formula, space group, case, functional, remark, result
NaAu3TiSe4, No. 215, -, r2SCAN+rVV10, -, E_above_hull 130 meV atom⁻¹; atomization energy per atom 3.71 eV/atom; density ρ 7.10 g/cm3; formation energy with SOC -0.561 eV/atom
amorphous Ge40Se52Te8, -, -, r2SCAN+rVV10, a learned potential made the glass, average Z*(Ge) 2.24 e; average Z*(Se) -1.57 e; average Z*(Te) -1.20 e
La3AgAu3, No. 44, -, DFT (r2SCAN), -, Re(ε) at 633 nm -7.5; imaginary permittivity ε″ at 633 nm 11
cubic perovskite SrNbO3, Pm-3m, -, DFT (r2SCAN), -, PDOS(EF) of strontium 4d orbitals per eV per atom of Sr 0.046; PDOS(EF) of niobium 4d orbitals per eV per atom of Nb 0.97; PDOS(EF) of oxygen 2p orbitals per eV per atom of O 0.053
Mg2TaAl5, No. 139, -, DFT (r2SCAN), -, second-order elastic constant C11 162 GPa; second-order elastic constant C12 80.2 GPa; second-order elastic constant C13 44.3 GPa; second-order elastic constant C33 166 GPa; second-order elastic constant C44 29.7 GPa; second-order elastic constant C66 95.6 GPa
Ba3MgPtO6, No. 167, -, DFT (r2SCAN), -, unsigned quadrupole coupling constant (QCC) of Mg 6.24 MHz; Mg NQR frequency ν_NQR (highest line) 1.87 MHz; zz component of the O electric-field-gradient tensor in its principal axis system 11.3 ×10²¹ V/m²; O-site field-gradient asymmetry parameter 0.13; unsigned quadrupole coupling constant (QCC) of O 7.01 MHz; O NQR frequency ν_NQR (highest line) 2.09 MHz
TaRuSb (100) (F-43m)/Cu2CdSiTe4 (001) (I-42m) interface, -, -, r2SCAN+rVV10, -, interfacial work of separation 2.11 J/m^2; shortest interfacial contact distance 2.60 angstrom; interfacial dipole energy -0.14 eV
SrY5In6, No. 71, -, DFT (r2SCAN), -, shortest Y–In distance 3.21 angstrom; shortest Sr–In distance 3.37 angstrom
Ba3Pd3In8, Immm, -, DFT (r2SCAN), -, average QTAIM charge of Ba 1.23 e; average QTAIM charge of Pd -0.82 e; average QTAIM charge of In -0.15 e
"MgF2 (110) (P42/mnm) on top of RuSi (110) (P213), lattice match 2", -, -, r2SCAN+rVV10 with HSE06 band edges, -, valence-band edge of MgF2 above that of RuSi -5.66 eV; conduction-band edge of MgF2 above that of RuSi 3.27 eV
diamond cubic Si, Fd-3m, As on Si's site next to a vacancy of Si, DFT (r2SCAN), the host may rearrange around v_Si(-2), association energy (energy cost of separating the pair) for (As_Si-V_Si)[−] formed from As_Si[+] + V_Si[2−] 1.59 eV
Cd5MgS4Te2, No. 156, -, DFT (PBEsol), -, lowest optical-branch frequency at the BZ center (negative for an imaginary mode) 20.07 1/cm